{"formula": "HfN₆Np₃Zr₂", "sg": "C2/m", "xc": "r²SCAN", "ħω_p [eV]": 2.26, "square root of the mean-square Fermi velocity [×10⁵ m/s]": 2.49, "product of resistivity and mean free path [×10⁻¹⁶ Ω m²]": 25.8, "lowest plasma frequency ωp [eV]": 2.02, "maximum Drude plasma frequency [eV]": 2.42, "figure of merit ρλ along the optimal transport axis [×10⁻¹⁶ Ω m²]": 21.6}
{"formula": "Nb₃Pt₂Ti₄", "sg": "P3̄m1", "xc": "r²SCAN", "ħω_p [eV]": 3.40, "square root of the mean-square Fermi velocity [×10⁵ m/s]": 3.62, "product of resistivity and mean free path [×10⁻¹⁶ Ω m²]": 16.9, "lowest plasma frequency ωp [eV]": 2.90, "maximum Drude plasma frequency [eV]": 3.62, "figure of merit ρλ along the optimal transport axis [×10⁻¹⁶ Ω m²]": 14.7}
{"formula": "MgMn2Ni9", "sg": "P4/mmm", "xc": "r²SCAN", "ħω_p [eV]": 4.38, "square root of the mean-square Fermi velocity [×10⁵ m/s]": 3.89, "product of resistivity and mean free path [×10⁻¹⁶ Ω m²]": 11.6, "lowest plasma frequency ωp [eV]": 4.25, "maximum Drude plasma frequency [eV]": 4.44, "figure of merit ρλ along the optimal transport axis [×10⁻¹⁶ Ω m²]": 10.7}
{"formula": "MnPd₇Te₂", "sg": "I4/mmm", "xc": "r²SCAN", "ħω_p [eV]": 3.63, "square root of the mean-square Fermi velocity [×10⁵ m/s]": 4.11, "product of resistivity and mean free path [×10⁻¹⁶ Ω m²]": 17.7, "lowest plasma frequency ωp [eV]": 3.46, "maximum Drude plasma frequency [eV]": 3.95, "figure of merit ρλ along the optimal transport axis [×10⁻¹⁶ Ω m²]": 17.6}
{"formula": "Al₃MgSc₄", "sg": "P4/mmm", "xc": "r²SCAN", "ħω_p [eV]": 3.65, "square root of the mean-square Fermi velocity [×10⁵ m/s]": 4.43, "product of resistivity and mean free path [×10⁻¹⁶ Ω m²]": 17.3, "lowest plasma frequency ωp [eV]": 3.64, "maximum Drude plasma frequency [eV]": 3.67, "figure of merit ρλ along the optimal transport axis [×10⁻¹⁶ Ω m²]": 17.0}
{"formula": "As₂SbSe₃Y₆", "sg": "C2/m", "xc": "r2SCAN+rVV10", "ħω_p [eV]": 3.99, "square root of the mean-square Fermi velocity [×10⁵ m/s]": 6.73, "product of resistivity and mean free path [×10⁻¹⁶ Ω m²]": 21.8, "lowest plasma frequency ωp [eV]": 3.49, "maximum Drude plasma frequency [eV]": 4.36, "figure of merit ρλ along the optimal transport axis [×10⁻¹⁶ Ω m²]": 18.5}
{"formula": "BiMgO₅Ti", "sg": "P2₁/c", "xc": "r²SCAN", "ħω_p [eV]": 0.85, "square root of the mean-square Fermi velocity [×10⁵ m/s]": 1.59, "product of resistivity and mean free path [×10⁻¹⁶ Ω m²]": 120, "lowest plasma frequency ωp [eV]": 0.35, "maximum Drude plasma frequency [eV]": 1.12, "figure of merit ρλ along the optimal transport axis [×10⁻¹⁶ Ω m²]": 73.3}
{"formula": "Y2Co5Ni5", "sg": "Pmmm", "xc": "r²SCAN", "ħω_p [eV]": 3.84, "square root of the mean-square Fermi velocity [×10⁵ m/s]": 3.43, "product of resistivity and mean free path [×10⁻¹⁶ Ω m²]": 15.1, "lowest plasma frequency ωp [eV]": 3.39, "maximum Drude plasma frequency [eV]": 4.15, "figure of merit ρλ along the optimal transport axis [×10⁻¹⁶ Ω m²]": 12.9}
{"formula": "Al₈Pd₄Y", "sg": "I4/mmm", "xc": "r²SCAN", "ħω_p [eV]": 4.65, "square root of the mean-square Fermi velocity [×10⁵ m/s]": 7.30, "product of resistivity and mean free path [×10⁻¹⁶ Ω m²]": 17.8, "lowest plasma frequency ωp [eV]": 4.36, "maximum Drude plasma frequency [eV]": 4.79, "figure of merit ρλ along the optimal transport axis [×10⁻¹⁶ Ω m²]": 17.5}
{"formula": "LaFe3Al2", "sg": "P6/mmm", "xc": "r²SCAN", "ħω_p [eV]": 2.61, "square root of the mean-square Fermi velocity [×10⁵ m/s]": 3.09, "product of resistivity and mean free path [×10⁻¹⁶ Ω m²]": 23.2, "lowest plasma frequency ωp [eV]": 2.43, "maximum Drude plasma frequency [eV]": 2.70, "figure of merit ρλ along the optimal transport axis [×10⁻¹⁶ Ω m²]": 22.1}
{"formula": "Cs3Ce3SnSe8", "sg": "R-3m", "xc": "r2SCAN+rVV10", "ħω_p [eV]": 1.19, "square root of the mean-square Fermi velocity [×10⁵ m/s]": 1.22, "product of resistivity and mean free path [×10⁻¹⁶ Ω m²]": 124, "lowest plasma frequency ωp [eV]": 0.21, "maximum Drude plasma frequency [eV]": 1.44, "figure of merit ρλ along the optimal transport axis [×10⁻¹⁶ Ω m²]": 83.7}
{"formula": "CoPt₃Si₄Y₂", "sg": "P4̄m2", "xc": "r²SCAN", "ħω_p [eV]": 3.12, "square root of the mean-square Fermi velocity [×10⁵ m/s]": 4.16, "product of resistivity and mean free path [×10⁻¹⁶ Ω m²]": 23.2, "lowest plasma frequency ωp [eV]": 2.66, "maximum Drude plasma frequency [eV]": 3.32, "figure of merit ρλ along the optimal transport axis [×10⁻¹⁶ Ω m²]": 21.1}
{"formula": "LaSc₂Te₄", "sg": "Cmcm", "xc": "r2SCAN+rVV10", "ħω_p [eV]": 1.91, "square root of the mean-square Fermi velocity [×10⁵ m/s]": 2.97, "product of resistivity and mean free path [×10⁻¹⁶ Ω m²]": 44.6, "lowest plasma frequency ωp [eV]": 1.36, "maximum Drude plasma frequency [eV]": 2.64, "figure of merit ρλ along the optimal transport axis [×10⁻¹⁶ Ω m²]": 26.4}
{"formula": "Ag₃Ba", "sg": "Pnma", "xc": "r²SCAN", "ħω_p [eV]": 3.40, "square root of the mean-square Fermi velocity [×10⁵ m/s]": 5.73, "product of resistivity and mean free path [×10⁻¹⁶ Ω m²]": 25.7, "lowest plasma frequency ωp [eV]": 3.09, "maximum Drude plasma frequency [eV]": 3.94, "figure of merit ρλ along the optimal transport axis [×10⁻¹⁶ Ω m²]": 20.0}
{"formula": "Sr5Ni2", "sg": "C2/c", "xc": "r²SCAN", "ħω_p [eV]": 1.93, "square root of the mean-square Fermi velocity [×10⁵ m/s]": 2.89, "product of resistivity and mean free path [×10⁻¹⁶ Ω m²]": 40.3, "lowest plasma frequency ωp [eV]": 1.64, "maximum Drude plasma frequency [eV]": 2.09, "figure of merit ρλ along the optimal transport axis [×10⁻¹⁶ Ω m²]": 35.2}
{"formula": "Sc6MnGa2", "sg": "P-62m", "xc": "r²SCAN", "ħω_p [eV]": 2.69, "square root of the mean-square Fermi velocity [×10⁵ m/s]": 3.14, "product of resistivity and mean free path [×10⁻¹⁶ Ω m²]": 24.2, "lowest plasma frequency ωp [eV]": 1.09, "maximum Drude plasma frequency [eV]": 4.39, "figure of merit ρλ along the optimal transport axis [×10⁻¹⁶ Ω m²]": 9.70}